Calculated properties

With LDA, we obtain for CrB-type YGe (+1.6% biaxial strain in the (001) plane) a density of states within about 0.2 eV of the Fermi energy of 0.475 states/eV per atom, an average electron speed at the Fermi level of 4.692 10⁵ m/s, a strain energy per atom of 5.931 meV/atom and an average in-plane stress (tensile positive) of 2.970 GPa.